DFT results

Within r²SCAN+rVV10 on a learned potential's paths, diffusion of interstitial bismuth in Bi3Ba2 in Immm (path: the easiest) is found to have an activation energy for migration of 0.05 eV. V_Al-mediated Ga_Al diffusion in corundum aluminum(III) oxide (3- charge state) was studied in RPA+ on HSE06's orbitals (remark: this method missed its lab check), where its activation energy for 3D migration equals 2.46 eV. Within hybrid DFT (HSE06), diffusion of interstitial titanium in hexagonal boron nitride (2+ charge state, unpaired electrons: 2) (remark: this method missed its lab check) is found to have an Em in the (0 0 1) plane of 0.95 eV. Sc migration by the vacancy mechanism in ScAlO3 perovskite in Pnma (charge: 3, path: the easiest) was studied in r²SCAN on a learned potential's paths, where its activation energy for migration equals 3.48 eV. Within hybrid DFT (HSE06), diffusion of interstitial boron in gallium monoarsenide (1+ charge state) is found to have a migration barrier for 3D diffusion of 0.88 eV. Diffusion of interstitial helium in fluorite-type calcium difluoride (neutral charge state) was studied in hybrid DFT (HSE06), where its migration barrier for 3D diffusion equals 1.52 eV. Within hybrid DFT (HSE06), diffusion of interstitial tungsten in monoclinic zirconium(IV) oxide (2+ charge state) (remark: this method missed its lab check) is found to have an activation energy for migration along [1 0 1] of 3.20 eV. Within hybrid DFT (HSE06), diffusion of interstitial lithium in ordered ferroelectric Hf0.5Zr0.5O2 (1+ charge state) (remark: this method missed its lab check) is found to have an activation energy for migration along [1 0 0] of 1.18 eV. Within DFT (r2SCAN), diffusion of interstitial sodium in α-quartz germanium(IV) oxide (1+ charge state) (remark: 1 of the search's elastic bands or relaxations gave no result, which could hide a lower path; this method missed its lab check) is found to have an activation energy for migration along [0 0 1] of 0.09 eV. Within DFT (r2SCAN), oxygen vacancy diffusion in fluorite-type thorium(IV) oxide (2+ charge state) (remark: not checked against measurements) is found to have an energy barrier of the shortest elementary jump (2.80 Å) of 0.66 eV. Diffusion of interstitial nickel in hexagonal lanthanum sesquioxide (neutral charge state) was studied in DFT (r2SCAN), where its Em in the (0 0 1) plane equals 0.67 eV and its upper bound for the barrier height of long-range 3-D migration equals 0.98 eV. Within DFT (r2SCAN), Sb migration by the interstitial mechanism in SiGe (ordered zinc-blende, charge -1) is found to have an Em in the (1 -1 -1) plane of 0.89 eV.